Calculated properties

We ran r2SCAN on Al3Ir2NiTiHf2 [Amm2] and found that its maximum ρλ over the transport axes is 216 ×10⁻¹⁶ Ω m².
We ran r²SCAN+U on RhFeF6 [R-3] and found that its ab-plane hole mass is 11 m₀ and its mh* (∥ c) is 6.1 m₀.
We ran MACE-MPA-0 (machine-learned potential) on In6Sb3Te2Se [C2/m] and found that its minimum optical phonon frequency ω_min at the Γ point (imaginary modes negative) is -25.70 cm⁻¹.
When Ni8As2P [C2/m] (+0.8% biaxial strain in the (001) plane) is calculated with MACE-MPA-0 (machine-learned potential), the mean atomic volume is 11.8 Å³ per atom.